Compound & Space group & Method & Result \\
\hline
TiGe & Immm & HSEsol & unit cell volume (Z = 8) 274.2 Å³; volume per atom 17.14 Å³ \\
BaSrInRh$_3$O$_8$ & R3m & mBEEF & unit cell volume (hexagonal axes, Z = 3) 623.9 Å³; volume per atom 14.86 Å³ \\
MgPtSi & P4/nmm & DFT (LDA) & unit cell volume 99.36 Å³; number of formula units Z 2; volume per atom 16.56 Å³ \\
ordered GaP$_{0.5}$As$_{0.5}$ & P3m1 & DFT-PBEsol & unit cell volume (8 atoms) 170.7 Å³; volume per atom 21.33 Å³ \\